First-principles data

compound & symmetry & case & functional & remark & result \\
\hline
IGTO glass (In:Ga:Sn = 60:35:5) & - & - & r2SCAN+rVV10 & a learned potential made the glass & density 6.461 g/cm³; Young's modulus 112.816 GPa; mean coordination of the cations 5.396; mean bond length 2.083 Å; formation energy -1.857 eV/atom \\
CaCu5-type SrPt5(10-10) surface & - & - & r2SCAN+rVV10 & - & surface energy 1.86 J/m2 \\
Y3PtTe & P2_1/m & - & r2SCAN+rVV10 & - & unscreened plasma energy of free electrons 1.75 eV; least unscreened plasma energy over polarisations 1.45 eV; lowest plasmon 13.75 eV; plasmonic quality −ε1/ε2 at 633 nm 0.07; sunlight absorbed by an opaque piece 51 %; daylight through a 10 nm film 38 % \\
SiP2O7 & P63/m & V on Si's site & r2SCAN with HSE06 band edges & - & unpaired electrons (charge +1) 0.00; unpaired electrons (charge 0) 1; unpaired electrons (charge -1) 2; unpaired electrons (charge -2) 3 \\